When Fe2NiSn (F-43m) is calculated with optB88-vdW (remark: another spin order may be lower), the magnetic moment is 5.05 μB/formula unit.

We ran HSEsol on NbVSn2O8 (Immm) (remark: another spin order may be lower) and found that its magnetic moment per formula unit is 2.00 μB.

We ran r2SCAN+U on Ba3Ni6V2O8(AsO4)4 (P1) and found that its magnetic moment is 0.00 μB per formula unit.

We ran r2SCAN on Zr6Be7B16 (R-3m) and found that its total magnetic moment is 0.00 μB/formula unit.

When Bi2MgSnO6 (R3) is calculated with HSE06, the magnetic moment is 0.00 μB per formula unit.

We ran r2SCAN on ScW (P4/nmm) (remark: the magnetic order is undecided) and found that its total spin moment per formula unit is 0.8 μB.

When BaMgHfSe4 (Pnma) is calculated with r2SCAN, the magnetic moment is 0.00 μB/formula unit.

When eriochalcite (H4CuO2Cl2) is calculated with r2SCAN+rVV10 (remark: other calculations of this phase find no net moment), the total magnetic moment is 1.00 μB/formula unit.

When TiMoN2 (R-3m) is calculated with PBE, the total spin moment is 0.00 μB per formula unit.

When ScRhGe (Pnma) is calculated with r2SCAN, the magnetic moment per formula unit is 0.00 μB.

When Fe3Pd5 (Cmmm) is calculated with r2SCAN, the net magnetic moment is 11.55 μB per formula unit.

We ran r2SCAN on KCu6Se6 (Fmmm) and found that its net moment is 0.00 μB/formula unit.